DFT results

Hf6FeSi2 [P-62m, hexagonal] by DFT-r2SCAN => density of states at the Fermi level 0.76 per eV per atom
RbAgNiF6 [P312, trigonal] by r²SCAN+U => magnetic moment on the silver atom 0.93 Bohr magnetons, magnetic moment on the nickel atom -1.71 Bohr magnetons, magnetic moment on the fluorine atom 0.13 Bohr magnetons
Al2Ge2S7 [Imm2] by r²SCAN+rVV10 => formation energy from the elements -0.8 eV atom⁻¹
CaLu2Co9 [R-3m, rhombohedral] by DFT-r2SCAN => theoretical density 8.91 g/cm^3, energy above the convex hull of competing phases 53 meV/atom, cohesion energy 4.51 eV atom⁻¹, DOS(EF) 0.84 per eV per atom
AgSnTlS3 [Cmcm, orthorhombic], under biaxial strain of +0.8% in the (001) plane by DFT-r2SCAN => median optical excitation energy 3.632 eV, energy relative to the unstrained structure 0.441 meV/atom, average in-plane normal stress (+ tensile, − compressive) 0.427 GPa
Nb2FePdSn2 [I-42d, tetragonal], n-type conduction by HSE06 + SOC => (PF/τ)_max (300 K) 7.8 ×10¹⁰ W/(m K² s), (PF/τ)_max (600 K) 24 ×10¹⁰ W/(m K² s), (PF/τ)_max (900 K) 44 ×10¹⁰ W/(m K² s)
Sc3Pd2Pt [P-3m1, trigonal] by DFT-r2SCAN => optical reflectivity R at 450 nm 19 %, optical reflectivity R at 550 nm 42 %, optical reflectivity R at 633 nm 60 %, optical reflectivity R at 650 nm 63 %
Li2In2Te3Se [C2, monoclinic] by r²SCAN+rVV10 => bulk modulus K 30 GPa
Ba2SbO5 [Pnma, orthorhombic] by DFT-r2SCAN => formation energy from the elements -2.2 eV atom⁻¹
HfGaSe [P4/nmm, tetragonal] by DFT-PBEsol => bulk resistivity × MFP, basal plane 11.58 10⁻¹⁶ Ω m², ρ × λ parallel to the c axis 39.84 10⁻¹⁶ Ω m², VRH Poisson's ratio 0.306
Ca3WN3 [P6_3/m, hexagonal] by DFT-r2SCAN => total spin magnetic moment with spin-orbit coupling 0.99 μB per formula unit
LiNaBi2Te4 [Imma, orthorhombic], Imma site ordering, fraction of unlike pairs = 46% by DFT-r2SCAN => volume per atom 31 Å³ per atom
BaMoS3 [P-1, triclinic] by DFT-r2SCAN => volume per atom 24 Å³ per atom
CoCN2 [P6_3/mmc, hexagonal], under biaxial strain of -3% in the (0001) plane by DFT (LDA) => minimum optical phonon frequency ω_min at the Γ point (imaginary modes negative) 98.27 1/cm
Al3Sc(111) on Ta-ended TaN(0001) (tungsten carbide structure) by r²SCAN+rVV10 (remark: this method failed its lab check) => separation work 4.14 J/m2, Wad (capped at 2γ_metal) 3.00 J/m2, Young's contact angle 0 degrees
Cu2MgSiTeSe3 [Cm, monoclinic], (11-1)-oriented surface, terminated by half a layer of Mg over Se, from the bulk band edges by DFT-HSE06 => surface electron affinity (EA) 3.7 eV
AgTe5 [Cmcm], (021) surface by r²SCAN+rVV10 => vacuum work function 4.7 eV
LiAuGa2Se4 [I-4] by DFT-r2SCAN => average electron effective mass 0.15 m_e
Ba3HfSn2O9 [P-3m1, trigonal] by DFT-r2SCAN => avg. on-site spring constant k of Ba 108 N/m, avg. on-site spring constant k of Hf 373 N/m, avg. on-site spring constant k of Sn 411 N/m, avg. on-site spring constant k of O 172 N/m
Ba2HfZrO6 [Fm-3m, cubic] by DFT-r2SCAN => avg. on-site spring constant k of Ba 95 N/m, avg. on-site spring constant k of Hf 359 N/m, avg. on-site spring constant k of Zr 347 N/m, avg. on-site spring constant k of O 161 N/m
HfNiSi3 [Cmmm, orthorhombic] by DFT-r2SCAN => lightness (L*) 78, a* 0.00, b* coordinate in CIELAB colour space 0.00, CIELAB chroma 1
Ti6NiAs2 [P-62m, hexagonal] by DFT-r2SCAN => volume per atom 16 Å³ per atom
Sc2Te3 [P2_1/m, monoclinic], calculated at 600 K by r²SCAN+rVV10 => third- to second-order force ratio F3/F2 in percent at classical thermal displacements 28, % of heat-carrying phonon scattering from 4ph processes 9, tunnelling contribution as a percentage of thermal conductivity 8
monoclinic Ba2MgSi2O7, holes by r²SCAN + SOC => S (300 K, doping 1e+18 cm⁻³) 698 μV K⁻¹, S (300 K, doping 1e+19 cm⁻³) 500 μV K⁻¹, S (300 K, doping 1e+20 cm⁻³) 304 μV K⁻¹, S (300 K, doping 1e+21 cm⁻³) 123 μV K⁻¹